LaHf2F11 (space group Ibam) by r2SCAN → unit cell volume (56 atoms) 872.5 Å³
TaRhAl5 (space group P4/mmm) by AM05 → unit cell volume (7 atoms) 112.0 Å³
rubidium lithium actinium antimonide (RbLi₂AcSb₂) (space group P-3m1) by r2SCAN+rVV10 → unit cell volume 189.8 Å³, number of formula units Z 1
Li₈GeO₆ (space group Cm) by HSE06 → unit cell volume 282.9 Å³, number of atoms in the cell 30
WPd₄Pt intermetallic (space group P2/m) by r2SCAN → unit cell volume 90.06 Å³, number of formula units Z 1, volume per atom 15.01 Å³
monoclinic molybdenum(IV) oxide (space group P2₁/c) by r2SCAN → unit cell volume 130.7 Å³, number of atoms in the cell 12
BaPt5Ga3 (space group Cmcm) by r2SCAN → unit cell volume (Z = 4) 681.1 Å³, volume per atom 18.92 Å³
BaTiO3 (space group Pnma) by r2SCAN → unit cell volume 300.2 Å³, number of formula units Z 4
FeMoO₄F (space group C2/c) by r2SCAN → unit cell volume 427.0 Å³, number of formula units Z 4, volume per atom 15.25 Å³
Pt₃InGa₂ intermetallic (space group P2₁/m) by r2SCAN → unit cell volume 208.7 Å³, number of formula units Z 2
Os₂As₂TeSe (space group P-1) by r2SCAN → unit cell volume 229.5 Å³, number of formula units Z 2
vanadium molybdenum fluoride (VMoF₆) (space group R-3) by PBEsol → unit cell volume (hexagonal axes) 316.9 Å³, number of formula units Z 3
VAlBi intermetallic (space group P3₁12) by SevenNet-0 (machine-learned potential) → unit cell volume 173.5 Å³, number of atoms in the cell 9
hafnium tantalum titanium selenide (Hf₂Ta₂TiSe₁₀) (space group P3m1) by vdW-DF-cx → unit cell volume (Z = 1) 342.5 Å³
NiAsO₃ (space group P-31m) by r2SCAN → unit cell volume 124.8 Å³, number of formula units Z 2, volume per atom 12.48 Å³
copper magnesium gallium sulfide (CuMg₂GaS₄) (space group I-42m) by r2SCAN+rVV10 → unit cell volume (Z = 2) 325.6 Å³
ThCuAsO (space group P4/nmm) by r2SCAN → unit cell volume (8 atoms) 132.9 Å³
Pb2OIF (space group Cmme) by vdW-DF3-opt2 → unit cell volume (20 atoms) 474.4 Å³, volume per atom 23.72 Å³
hafnium dioxide (HfO₂) (space group P-3m1) by r2SCAN+rVV10 → unit cell volume (Z = 1) 41.08 Å³
hexagonal GST225 (space group P-3m1) by r2SCAN+D4 → unit cell volume (Z = 1) 276.5 Å³, volume per atom 30.72 Å³
zinc-blende cadmium(II) telluride by r2SCAN → unit cell volume (8 atoms) 282.0 Å³
AgSb₂Au (space group Cmmm) by PBE → unit cell volume 190.9 Å³, number of atoms in the cell 8
α-B (space group R-3m) by MACE-MPA-0+D3(BJ) (machine-learned potential) → unit cell volume (hexagonal axes) 251.7 Å³, number of atoms in the cell 36
CaRhO₆I (space group P312) by SevenNet-0 (machine-learned potential) → unit cell volume (9 atoms) 121.7 Å³, volume per atom 13.53 Å³
Fe₅PtNi₄ intermetallic (space group P4/mmm) by SevenNet-0 (machine-learned potential) → unit cell volume (10 atoms) 119.0 Å³
strontium lead hafnium oxide (SrPbHf₂O₆) (space group Imm2) by r2SCAN+rVV10 → unit cell volume 273.6 Å³, number of formula units Z 2
nickel molybdenum telluride (NiMo₆Te₈) (space group P1) by r2SCAN+rVV10 → unit cell volume (15 atoms) 360.8 Å³
TaW3S8 (space group Cm) by r2SCAN+rVV10 → unit cell volume 438.8 Å³, number of formula units Z 2
cesium gold fluoride (Cs₃AuF₆) (space group I4/m) by r2SCAN+rVV10 → unit cell volume 435.2 Å³, number of formula units Z 2
Z phase (NbCrN) by PBEsol → unit cell volume 65.30 Å³, number of atoms in the cell 6
Sr₂Zn₂In₂Cd₃Ga (space group C2) by N12 → unit cell volume (20 atoms) 480.9 Å³
tin phosphide (Sn₂P) (space group I4₁/amd) by PBE+D3(BJ) → unit cell volume (12 atoms) 281.9 Å³